DFT results

## Ti9In4C6 [P-3m1]
DFT-r2SCAN results
volume of the conventional unit cell (Z = 1): 265.6 Å³

## wurtzite SiGe [P63mc]
DFT-PBE results
volume of the conventional unit cell: 87.69 Å³
number of formula units Z: 2

## Sc2Nb5C5 [P-1]
DFT-r2SCAN results
volume of the conventional unit cell (12 atoms): 159.7 Å³
volume per atom: 13.31 Å³

## NbZrMo4 [F-43m]
DFT-PBEsol results
volume of the conventional unit cell (24 atoms): 414.6 Å³

## SrCo2Al9 [P6/mmm]
DFT-r2SCAN results
volume of the conventional unit cell (Z = 1): 208.1 Å³

## Sr2AtBrF2 [P4mm]
r2SCAN+rVV10 results
volume of the conventional unit cell: 148.9 Å³
number of atoms in the cell: 6

## 2H-GaP
PBE+D4 results
volume of the conventional unit cell (4 atoms): 80.08 Å³

## Ti3Fe2Al [P4/mmm]
SevenNet-0 (machine-learned potential) results
volume of the conventional unit cell (Z = 1): 84.34 Å³
volume per atom: 14.06 Å³

## L10 IrV [P4/mmm]
PW91 results
volume of the conventional unit cell: 27.85 Å³
number of atoms in the cell: 2

## AlGa3N3P [Cm]
DFT-HSE06 results
volume of the conventional unit cell: 210.7 Å³
number of atoms in the cell: 16

## LaY5Sc2O12 [P1]
SG4 results
volume of the conventional unit cell (Z = 1): 284.6 Å³

## HfTaMo2 [Fm-3m]
DFT (LDA) results
volume of the conventional unit cell (16 atoms): 264.2 Å³
volume per atom: 16.51 Å³